According to DFT (r2SCAN), Y2Co2Si2C (C2/m) has a nearest neighbours (Co–C) of 1.77 Å, a nearest neighbours (Co–Si) of 2.30 Å and a nearest neighbours (Y–C) of 2.56 Å.
According to DFT (r2SCAN), LaCuGa3 (I4mm) has a nearest neighbours (Cu–Ga) of 2.42 Å and a nearest neighbours (La–Ga) of 3.18 Å.
At the r2SCAN+rVV10 level, C6H4F2O (P212121) shows a nearest neighbours (H–O) of 0.98 Å, a nearest neighbours (C–H) of 1.08 Å, a nearest neighbours (C–F) of 1.35 Å and a nearest neighbours (C–O) of 1.36 Å.
At the DFT (r2SCAN) level, Ag3Cu3P2S8 (P1) shows a nearest neighbours (P–S) of 2.05 Å, a nearest neighbours (Cu–S) of 2.27 Å and a nearest neighbours (Ag–S) of 2.48 Å.
According to r2SCAN+rVV10, MgGeBr4 (C2/m) has a nearest neighbours (Mg–Br) of 2.68 Å and a nearest neighbours (Ge–Br) of 2.80 Å.
According to r2SCAN+rVV10, h-BN (P63/mmc) has a nearest neighbours (B–N) of 1.44 Å.
At the r2SCAN+rVV10 level, Na2CaZrSe4 (P2/m) shows a nearest neighbours (Zr–Se) of 2.68 Å, a nearest neighbours (Ca–Se) of 2.89 Å and a nearest neighbours (Na–Se) of 2.90 Å.
According to DFT (r2SCAN), La3GaGe (Pmmn) has a nearest neighbours (Ga–Ge) of 2.64 Å and a nearest neighbours (La–Ga) of 3.15 Å.
At the r2SCAN+U level, CsFePO4·6H2O (Imm2) shows a nearest neighbours (H–O) of 0.99 Å, a nearest neighbours (P–O) of 1.55 Å, a nearest neighbours (Fe–O) of 2.10 Å and a nearest neighbours (Cs–O) of 3.33 Å.
At the DFT (r2SCAN) level, Sc3GaS (Pnma) shows a nearest neighbours (Sc–S) of 2.48 Å and a nearest neighbours (Sc–Ga) of 2.88 Å.
According to DFT (r2SCAN), La8Au2Ga (C2/m) has a nearest neighbours (La–Au) of 2.98 Å and a nearest neighbours (La–Ga) of 3.18 Å.
According to DFT (r2SCAN), AgMgF3 (R-3c) has a nearest neighbours (Mg–F) of 1.98 Å and a nearest neighbours (Ag–F) of 2.43 Å.